Q: What does DFT (r2SCAN) give for MoRa2Li2O6 (R-3m)?
A: The unit-cell volume (hexagonal axes) is 460.3 Å³, the number of atoms in the cell is 33 and the volume per atom is 13.95 Å³.

Q: What does DFT (LDA) give for BaPdGe3 (I4mm)?
A: The unit-cell volume (10 atoms) is 207.3 Å³ and the volume per atom is 20.73 Å³.

Q: What does DFT-PBEsol give for WMoS6 (P4mm)?
A: The unit-cell volume (8 atoms) is 231.2 Å³.

Q: What does r2SCAN+rVV10 give for BeSr3O4 (Pnma)?
A: The unit-cell volume is 938.2 Å³ and the number of formula units Z is 8.

Q: What does GFN1-xTB (tight binding) give for SnSi2 (Cm)?
A: The unit-cell volume (24 atoms) is 594.3 Å³ and the volume per atom is 24.76 Å³.

Task: estimate the hybrid DFT (HSE06) result for Gd3O(CO3)3(OH) (R3).
Answer: unit-cell volume (hexagonal axes, Z = 3) 614.0 Å³

Q: What does DFT-PBE give for Sn2ScCsS6 (P-31m)?
A: The unit-cell volume (Z = 1) is 316.0 Å³.

Task: estimate the M06-SX result for Zn2SnSe4 (I-42m).
Answer: unit-cell volume 356.9 Å³ and number of atoms in the cell 14

Q: What does PET-OMAD-S (machine-learned potential) give for InBaRbP2 (P-4m2)?
A: The unit-cell volume is 194.5 Å³, the number of formula units Z is 1 and the volume per atom is 38.90 Å³.

Task: estimate the r2SCAN0 result for YAlF6 (R-3).
Answer: unit-cell volume (hexagonal axes) 348.2 Å³ and number of formula units Z 3

Q: What does DFT-PBEsol give for Au2WTi3 (P4/mmm)?
A: The unit-cell volume (Z = 1) is 97.65 Å³.

Q: What does B3PW91 give for LiRbCl2 (Cmcm)?
A: The unit-cell volume is 445.5 Å³, the number of atoms in the cell is 16 and the volume per atom is 27.84 Å³.

Task: estimate the DFT-PBEsol result for Li2AuBi (Cmcm).
Answer: unit-cell volume 325.0 Å³ and number of atoms in the cell 16

Task: estimate the DFT (r2SCAN) result for SnPbSSe (P2/m).
Answer: unit-cell volume (Z = 2) 216.0 Å³ and volume per atom 27.00 Å³

Task: estimate the DFT (r2SCAN) result for Hf4ZnGa (I422).
Answer: unit-cell volume 233.2 Å³ and number of formula units Z 2

Task: estimate the DFT-PBEsol result for Rb2PbCl4 (C2/m).
Answer: unit-cell volume 444.3 Å³, number of formula units Z 2 and volume per atom 31.73 Å³